DFT results

According to DFT (r2SCAN), Nd2PRu4Si3 (space group P4mm) has a crystal density of 7.89 g cm⁻³, a decomposition energy ΔE_d (compound minus competing phases) of -30 meV/atom and a Fermi-level density of states of 0.40 per eV per atom.